First-principles data

HgCrO4 in Cmcm was studied in DFT (r2SCAN), where its static permittivity behind the polarons equals 10.4.
Within DFT (r2SCAN), GaRhO3 in R-3 is found to have a static permittivity behind the polarons of 13.4.